Computed values

When Mg9InAl2 (space group P4/mmm, tetragonal) is calculated with r²SCAN, the density of electronic states at ε_F is 0.40 per eV per atom.

We ran r²SCAN on YAg6Al2 (space group P4/mmm, tetragonal) and found that its density of electronic states at ε_F is 0.43 per eV per atom.

When La2Ni2Al (space group P4/mbm, tetragonal) is calculated with r²SCAN, the density of electronic states at ε_F is 0.70 per eV per atom.

We ran r²SCAN on V4Mn5Fe (space group P4/mmm, tetragonal) and found that its density of electronic states at ε_F is 0.64 per eV per atom.

When Cr2MnAl (space group P4mm, tetragonal) is calculated with r²SCAN, the density of electronic states at ε_F is 0.58 per eV per atom.

When Ga8As7N (space group F-43m) is calculated with r²SCAN, the density of electronic states at ε_F is 0.061 per eV per atom.

We ran r²SCAN+U on Ba2Ti2O5 (space group P4/mmm, tetragonal) and found that its density of electronic states at ε_F is 0.13 per eV per atom.

We ran r²SCAN on Ca2RhIr3P4 (space group P-4m2) and found that its density of electronic states at ε_F is 0.33 per eV per atom.